First-principles data

VTaNbIr (F$\bar{4}$3m, no. 216) / PET-OMAD-S (machine-learned potential) / lowest zone-center optical phonon frequency (negative if imaginary): 148.4 cm^-1
PtSSe (R-3m), +1.8% shear strain between [1-100] and [0001] / rVV10 / lowest zone-center optical phonon frequency (negative if imaginary): 28.76 cm^-1
MoCuAl (Fmmm, no. 69) / DFT (PBEsol) / lowest zone-center optical phonon frequency (negative if imaginary): 113.4 cm^-1
KNa$_{2}$TlBrCl$_{3}$ (Pm, no. 6) / SevenNet-0 (machine-learned potential) / lowest zone-center optical phonon frequency (negative if imaginary): 43.52 cm^-1
Al$_{4}$AsSe$_{3}$ (I4/mmm, no. 139) / DFT (PBEsol) / lowest zone-center optical phonon frequency (negative if imaginary): 83.43 cm^-1
CsAgTe (P4/nmm) / BEEF-vdW / lowest zone-center optical phonon frequency (negative if imaginary): 26.03 cm^-1
carborundum (SiC) (I2$_{1}$2$_{1}$2$_{1}$, no. 24), +0.5% (001) biaxial strain / DFT (r2SCAN) / lowest zone-center optical phonon frequency (negative if imaginary): 250.4 cm^-1
ZrGe (Cmcm), +3% biaxial strain in the (001) plane / PET-OMAD-S (machine-learned potential) / lowest zone-center optical phonon frequency (negative if imaginary): 90.34 cm^-1
GeSc$_{2}$Te$_{4}$ (R$\bar{3}$m, no. 166), +0.5% (0001) biaxial strain / r2SCAN+rVV10 / lowest zone-center optical phonon frequency (negative if imaginary): 44.07 cm^-1
CsKRb$_{2}$Mg$_{4}$Bi$_{4}$ (I4mm, no. 107) / PET-OMat-S (machine-learned potential) / lowest zone-center optical phonon frequency (negative if imaginary): 46.06 cm^-1
Au$_{3}$AsTe$_{4}$ (I$\bar{4}$2m, no. 121), +1.5% (001) biaxial strain / PET-OMAD-S (machine-learned potential) / lowest zone-center optical phonon frequency (negative if imaginary): 14.13 cm^-1
CsAlSbH (R3m, no. 160) / DFT (PBEsol) / lowest zone-center optical phonon frequency (negative if imaginary): 64.11 cm^-1 / direction-averaged optical dielectric constant: 7.210 / directionally averaged long-wavelength refractive index: 2.685
PtCdAg2 (P-6m2) / SevenNet-0 (machine-learned potential) / lowest zone-center optical phonon frequency (negative if imaginary): 29.25 cm^-1
Zn3PdAg (C2/c) / DFT (r2SCAN) / lowest zone-center optical phonon frequency (negative if imaginary): 44.77 cm^-1
ReMoS$_{3}$Te (P3m1, no. 156) / optPBE-vdW / lowest zone-center optical phonon frequency (negative if imaginary): 18.81 cm^-1
WMnRuAl (F$\bar{4}$3m, no. 216) / DFT (r2SCAN) / lowest zone-center optical phonon frequency (negative if imaginary): 169.3 cm^-1